Computed values

Task: estimate the HSE06 result for B replacing La (B_La) in La₂O₃ glass (remark: this method failed its lab check; a learned potential made the glass; the carrier often lies away from the defect).
Answer: standard deviation over sites of the transition level above valence band (+1/0) 0.22 eV and standard deviation over sites of the transition level above valence band (0/-1) 0.18 eV

Task: estimate the HSE06 result for F replacing O (F_O) in La₂Si₂O₇ glass (remark: this method failed its lab check; a learned potential made the glass; the carrier often lies away from the defect).
Answer: standard deviation over sites of the transition level above valence band (+1/0) 0.42 eV, standard deviation over sites of the transition level above valence band (0/-1) 0.58 eV and standard deviation over sites of the transition level above valence band (+1/-1) 0.44 eV

Task: estimate the HSE06 result for F at an interstitial site (Fᵢ) in Si₂N₂O glass (remark: this method failed its lab check in oxides; a learned potential made the glass; the carrier often lies away from the defect).
Answer: standard deviation over sites of the transition level above valence band (0/-1) 0.29 eV

Q: What does HSE06 give for a native O interstitial (Oᵢ) in TeO₂ glass (remark: this method failed its lab check; a learned potential made the glass)?
A: The standard deviation over sites of the transition level above valence band (0/-1) is 0.15 eV, the standard deviation over sites of the transition level above valence band (-1/-2) is 0.23 eV and the standard deviation over sites of the transition level above valence band (0/-2) is 0.17 eV.

Q: What does HSE06 give for Re replacing Ga (Re_Ga) in InGaZnO₄ glass (remark: this method failed its lab check; a learned potential made the glass)?
A: The standard deviation over sites of the transition level above valence band (+3/+2) is 0.22 eV, the standard deviation over sites of the transition level above valence band (+2/+1) is 0.61 eV and the standard deviation over sites of the transition level above valence band (+2/0) is 0.37 eV.

Q: What does HSE06 give for H at an interstitial site (Hᵢ) in Ga₂O₃ glass (remark: this method failed its lab check; a learned potential made the glass; often metastable)?
A: The standard deviation over sites of the transition level above valence band (+1/-1) is 0.26 eV.

Q: What does HSE06 give for interstitial H in amorphous AlN (remark: this method failed its lab check in oxides; a learned potential made the glass; the carrier often lies away from the defect)?
A: The standard deviation over sites of the transition level above valence band (+1/0) is 0.40 eV and the standard deviation over sites of the transition level above valence band (0/-1) is 0.52 eV.

Task: estimate the HSE06 result for electrons trapped by the film itself in Al₃NO₃ glass (remark: this method failed its lab check in oxides; a learned potential made the glass).
Answer: standard deviation over sites of the transition level above valence band (-1/-2) 0.36 eV

Q: What does HSE06 give for C at an interstitial site (Cᵢ) in Hf₂Si₂N₂O₅ glass (remark: this method failed its lab check in oxides; a learned potential made the glass)?
A: The standard deviation over sites of the transition level above valence band (+3/+2) is 0.35 eV, the standard deviation over sites of the transition level above valence band (+2/+1) is 0.57 eV, the standard deviation over sites of the transition level above valence band (+1/0) is 0.44 eV, the standard deviation over sites of the transition level above valence band (0/-1) is 0.48 eV, the standard deviation over sites of the transition level above valence band (-1/-2) is 0.59 eV and the standard deviation over sites of the transition level above valence band (+2/0) is 0.37 eV.

Q: What does HSE06 give for Ta on Nb's site in amorphous Nb2O5 (remark: this method failed its lab check; a learned potential made the glass)?
A: The standard deviation over sites of the transition level above valence band (+1/0) is 0.23 eV.

Q: What does HSE06 give for H at an interstitial site (Hᵢ) in GeO₂ glass (remark: this method failed its lab check; a learned potential made the glass)?
A: The standard deviation over sites of the transition level above valence band (+1/0) is 0.07 eV, the standard deviation over sites of the transition level above valence band (0/-1) is 0.20 eV and the standard deviation over sites of the transition level above valence band (+1/-1) is 0.10 eV.